Calculations on Rb2LuGaBrCl5 (P1) with HSE06 (remark: doubtful: the cell and its end members may not have kept one structure) yield an energy of mixing ΔE_mix (reference states: Rb2LuGaBr6 and Rb2LuGaCl6, both in space group R-3) of -1.548 meV atom⁻¹.